We ran r2SCAN+U on TlUF5 (space group P2_1/c) and found that its effective hole mass along the crystallographic c axis is 8.8 m₀.
We ran r²SCAN on La2ZrN2Te2 (space group I4/mmm) and found that its hole eff. mass (ab plane) is 0.47 m₀ and its effective hole mass along the crystallographic c axis is 0.52 m₀.
We ran r2SCAN+rVV10 on K2LiAsS4 (space group Fddd) and found that its hole effective mass along a is 1.2 m₀, its b-axis hole effective mass is 1.6 m₀ and its effective hole mass along the crystallographic c axis is 2.5 m₀.
We ran r2SCAN+rVV10 on Ba2CuAgAs2 (space group P-6m2) and found that its hole eff. mass (ab plane) is 0.15 m₀ and its effective hole mass along the crystallographic c axis is 1.0 m₀.